First-principles data

[r2SCAN+D3(BJ)] hexagonal lithium sulphide (Li₂S) (#194): volume of the conventional unit cell = 81.36 Å³, number of formula units Z = 2, volume per atom = 13.56 Å³
[DFT (PBEsol)] trigonal Al₃N₂P (#156): cell volume = 79.09 Å³, number of formula units Z = 1, volume per atom = 13.18 Å³
[RPBE] rhombohedral NbTaLi₂O₆ (#146): unit cell volume (hexagonal axes) = 336.5 Å³, number of atoms in the cell = 30
[hybrid DFT (HSE06)] PtO2 (Pa-3): cell volume = 116.7 Å³, number of formula units Z = 4
[PET-OMAD-S+D3(BJ) (machine-learned potential)] Mg2Hg3Zn3S8 (P3m1): volume of the conventional unit cell (16 atoms) = 345.0 Å³, volume per atom = 21.56 Å³
[PET-OMat-S (machine-learned potential)] hexagonal ZnAgSr (#189): unit cell volume = 229.1 Å³, number of atoms in the cell = 9, volume per atom = 25.45 Å³
[hybrid DFT (HSE06)] tetragonal magnesium indium selenide (MgIn₂Se₄) (#82): unit cell volume (14 atoms) = 405.5 Å³
[r2SCAN+U+rVV10] monoclinic CrLiPO₄ (#11): unit cell volume = 144.5 Å³, number of formula units Z = 2
[DFT (LDA)] L12 PtFe₃ (remark: doubtful): unit-cell volume = 43.89 Å³, number of atoms in the cell = 4, volume per atom = 10.97 Å³
[MACE-MPA-0 (machine-learned potential)] monoclinic yttrium orthoniobate (YNbO₄) (#14): unit cell volume = 163.5 Å³, number of atoms in the cell = 12
[MACE-MPA-0 (machine-learned potential)] K3Ta2NbO9 (P4/mmm): volume of the unit cell = 197.7 Å³, number of atoms in the cell = 15
[r2SCAN+U+rVV10] monoclinic CuAgK₄SiF₁₂ (#10): unit cell volume (19 atoms) = 275.1 Å³
[DFT (r2SCAN)] Ba7B38O6 (R-3): cell volume (hexagonal axes) = 1701 Å³, number of atoms in the cell = 153, volume per atom = 11.12 Å³
[r2SCAN+rVV10] orthorhombic SrBaSb₃ (#52): unit-cell volume (Z = 4) = 693.6 Å³
[DFT (PBEsol)] MgSnPbTe3 (Imm2): volume of the unit cell (12 atoms) = 363.7 Å³, volume per atom = 30.31 Å³
[r2SCAN+rVV10] NaTl2ScI6 (R3): unit cell volume (hexagonal axes, Z = 3) = 1176 Å³
[DFT (PBE)] hexagonal vanadium diboride: unit-cell volume = 23.55 Å³, number of formula units Z = 1
[r2SCAN+D3(BJ)] orthorhombic elemental gallium (Ga) (#63): unit cell volume (4 atoms) = 70.85 Å³
[hybrid DFT (HSE06)] triclinic AgLuF₄ (#2): unit cell volume = 461.2 Å³, number of atoms in the cell = 36, volume per atom = 12.81 Å³
[r2SCAN+D4] Te2SO7 (Pmn21): conventional cell volume = 278.6 Å³, number of atoms in the cell = 20
[PET-MAD-S 1.6 (machine-learned potential)] La5ScSb6 (C2/m): conventional cell volume = 803.5 Å³, number of formula units Z = 2
[DFT (r2SCAN)] antifluorite dimagnesium germanide: unit cell volume = 256.6 Å³, number of formula units Z = 4
[WC] trigonal LuLa₂O₃ (#164): unit cell volume (6 atoms) = 91.12 Å³
[r2SCAN+U] orthorhombic Mn₁₆O₃₁N (#42): cell volume V (192 atoms) = 1778 Å³, volume per atom = 9.260 Å³
[DFT (PBEsol)] trigonal Bi₂Cd₂Ra (#164): conventional cell volume (Z = 1) = 174.0 Å³, volume per atom = 34.80 Å³
[DFT (r2SCAN)] monoclinic PdPtGeSi (#6): cell volume (8 atoms) = 125.0 Å³
[DFT (r2SCAN)] La10MgCd (I4/mmm): unit cell volume = 839.3 Å³, number of atoms in the cell = 24, volume per atom = 34.97 Å³
[DFT (PBEsol)] orthorhombic GaAlAu₂Ba (#25): volume of the unit cell (10 atoms) = 220.4 Å³
[DFT (r2SCAN)] orthorhombic RuTcV₄ (#65): cell volume = 159.6 Å³, number of formula units Z = 2, volume per atom = 13.30 Å³
[MACE-MPA-0 (machine-learned potential)] rhombohedral In₂Ga₃AsBi₄ (#160): cell volume (hexagonal axes, Z = 3) = 1005 Å³, volume per atom = 33.50 Å³
[vdW-DF3-opt2] trigonal Hg₃PbSSe₃ (#156): unit cell volume = 248.0 Å³, number of formula units Z = 1
[DFT (r2SCAN)] Ba2CuZn (Amm2): unit-cell volume (Z = 2) = 273.8 Å³